{"formula": "SnCu5", "sg": "R32", "xc": "DFT-PBEsol", "calculated bandgap energy [eV]": 0.00, "observed": "SnCu5 (phase not stated): band gap 0 eV (metallic, no gap)"}
{"formula": "RhIr4Nb5", "sg": "P4/mmm", "xc": "DFT-HSE06", "calculated bandgap energy [eV]": 0.00}
{"formula": "BiSm3Rb4S8", "sg": "R-3m", "xc": "DFT-HSE06", "remark": "4f levels left out", "calculated bandgap energy [eV]": 3.10}
{"formula": "C16H8Br2F4N2", "sg": "P-1", "xc": "DFT-HSE06", "calculated bandgap energy [eV]": 4.09}